Calculated properties

Ba2CuIrO6 in No. 87 by r2SCAN meta-GGA → VB1–VB2 splitting in the spin channel of the VBM 0.04 eV
Mg3HgO4 in Cmmm by r2SCAN meta-GGA → rms displacement of Mg along the a axis at 298 K 0.079 angstrom, square root of the b-axis mean-square displacement of Mg at 298 K 0.079 angstrom, root-mean-square displacement of magnesium along the c axis at 298 K 0.078 angstrom, rms displacement of Hg along the a axis at 298 K 0.070 angstrom, square root of the b-axis mean-square displacement of Hg at 298 K 0.070 angstrom, root-mean-square displacement of mercury along the c axis at 298 K 0.079 angstrom